Q: What does r²SCAN+rVV10 give for SrMg2BiSb in P3m1?
A: The volume of the conventional unit cell (5 atoms) is 154.1 Å³.

Task: estimate the SevenNet-l3i5 (machine-learned potential) result for Sr2AsCl in R-3m.
Answer: volume of the conventional unit cell (hexagonal axes) 382.3 Å³ and number of atoms in the cell 12

Task: estimate the DFT (PBEsol) result for Sr2PdO4 in Pbam.
Answer: volume of the conventional unit cell 194.8 Å³ and number of formula units Z 2

Q: What does HSE06 hybrid DFT give for SrGa2H2 in P-3m1?
A: The volume of the conventional unit cell (5 atoms) is 78.84 Å³.

Q: What does DFT-LDA give for NaF in I4/mmm?
A: The volume of the conventional unit cell (8 atoms) is 130.1 Å³ and the volume per atom is 16.27 Å³.

Q: What does vdW-DF-C09 give for Ba2GaNbO6 in Fm-3m?
A: The volume of the conventional unit cell (40 atoms) is 523.5 Å³ and the volume per atom is 13.09 Å³.

Task: estimate the PET-OMat-S (machine-learned potential) result for Au5Zn3 in P4/mmm.
Answer: volume of the conventional unit cell 133.2 Å³ and number of formula units Z 1

Q: What does r2SCAN meta-GGA give for Sb2O5 in C2/c?
A: The volume of the conventional unit cell (Z = 4) is 322.8 Å³.

Q: What does r2SCAN meta-GGA give for InSnTe2 in P4/mmm?
A: The volume of the conventional unit cell is 125.3 Å³ and the number of atoms in the cell is 4.

Q: What does DFT-LDA give for MgCu2ZnGa2 in P-3m1?
A: The volume of the conventional unit cell is 85.19 Å³, the number of formula units Z is 1 and the volume per atom is 14.20 Å³.

Task: estimate the r²SCAN+rVV10 result for MgGaCl3 in R3c.
Answer: volume of the conventional unit cell (hexagonal axes) 699.3 Å³, number of formula units Z 6 and volume per atom 23.31 Å³

Task: estimate the r2SCAN meta-GGA result for ScAl4N5 in Imm2.
Answer: volume of the conventional unit cell (20 atoms) 223.1 Å³

Task: estimate the SevenNet-0 (machine-learned potential) result for Re2CoSn3 in Cmmm.
Answer: volume of the conventional unit cell 239.4 Å³ and number of formula units Z 2

Task: estimate the HSE06 hybrid DFT result for PtIn3 in I4/mmm.
Answer: volume of the conventional unit cell (8 atoms) 167.8 Å³

Q: What does HSE06 hybrid DFT give for Cu2HgSnS4 in I-42m?
A: The volume of the conventional unit cell (Z = 2) is 345.2 Å³ and the volume per atom is 21.58 Å³.

Q: What does PET-OMAD-S (machine-learned potential) give for Al5PAs4 in R3m?
A: The volume of the conventional unit cell (hexagonal axes) is 671.5 Å³ and the number of formula units Z is 3.

Task: estimate the r2SCAN meta-GGA result for mixed-valence perovskite CsAuI3.
Answer: volume of the conventional unit cell 856.2 Å³ and number of formula units Z 4

Q: What does r²SCAN+rVV10 give for CsNiCl3-type CsCdBr3?
A: The volume of the conventional unit cell is 336.2 Å³, the number of atoms in the cell is 10 and the volume per atom is 33.62 Å³.

Task: estimate the DFT-LDA result for CaRuPtSi2 in I-4m2.
Answer: volume of the conventional unit cell 163.1 Å³ and number of atoms in the cell 10

Task: estimate the r2SCAN meta-GGA result for YInHfTe5 in P21/m.
Answer: volume of the conventional unit cell (Z = 6) 1739 Å³ and volume per atom 36.22 Å³

Q: What does r2SCAN meta-GGA give for Mo2BC2 in Imm2?
A: The volume of the conventional unit cell is 93.06 Å³ and the number of atoms in the cell is 10.

Task: estimate the r²SCAN+rVV10 result for CdGa2Se4 in R3.
Answer: volume of the conventional unit cell (hexagonal axes) 1704 Å³, number of atoms in the cell 63 and volume per atom 27.05 Å³

Q: What does r2SCAN meta-GGA give for AgCo2Al3 in P4/mmm?
A: The volume of the conventional unit cell is 77.48 Å³ and the number of formula units Z is 1.

Q: What does DFT (PBE) give for In2Al3NAs4 in R3m?
A: The volume of the conventional unit cell (hexagonal axes) is 695.5 Å³ and the number of atoms in the cell is 30.

Q: What does DFT (PBEsol) give for Hf2MoPd in Fm-3m?
A: The volume of the conventional unit cell is 278.9 Å³, the number of atoms in the cell is 16 and the volume per atom is 17.43 Å³.

Task: estimate the DFT (PBEsol) result for Sc5BN6 in P3m1.
Answer: volume of the conventional unit cell 154.3 Å³, number of atoms in the cell 12 and volume per atom 12.86 Å³

Task: estimate the WC result for CaPdCuZn in R3m.
Answer: volume of the conventional unit cell (hexagonal axes) 229.5 Å³ and number of formula units Z 3

Task: estimate the DFT-LDA result for InGa2AlSb2As2 in Amm2.
Answer: volume of the conventional unit cell (16 atoms) 427.6 Å³ and volume per atom 26.72 Å³

Q: What does r²SCAN0 give for GdAs in Fm-3m?
A: The volume of the conventional unit cell (8 atoms) is 205.1 Å³.

Task: estimate the r²SCAN+rVV10 result for V3Al in P4/mmm.
Answer: volume of the conventional unit cell 54.65 Å³ and number of formula units Z 1

Task: estimate the r²SCAN+rVV10 result for rock-salt SnTe.
Answer: volume of the conventional unit cell 253.8 Å³ and number of atoms in the cell 8

Task: estimate the DFT (PBEsol) result for MgLaInSiO6 in I-4.
Answer: volume of the conventional unit cell (20 atoms) 210.1 Å³